According to DFT-r2SCAN, hexagonal YMgGa (space group P-62m) has a cell volume of 202.0 Å³, a number of formula units Z of 3 and a volume per atom of 22.45 Å³.

At the DFT-r2SCAN level, trigonal In4Ga2As3Sb3 (space group P3m1) shows a cell volume of 358.8 Å³ and a number of atoms in the cell of 12.